Calculations on HfPt2SSe5 in P3m1 with rev-vdW-DF2 yield a cell volume (9 atoms) of 196.9 Å³.
Calculations on tetragonal Y3AlN4 in I4/mmm with r2SCAN meta-GGA yield a unit-cell volume (16 atoms) of 213.6 Å³.